First-principles data

compound & symmetry & functional & result \\
\hline
N5Ta2TiV2 & P3m1 & DFT (PBEsol) & cell volume 95.52 Å³; number of atoms in the cell 10; volume per atom 9.552 Å³ \\
As4SSc4Zn & R3m & DFT (r2SCAN) & unit cell volume (hexagonal axes) 802.1 Å³; number of atoms in the cell 30; volume per atom 26.74 Å³ \\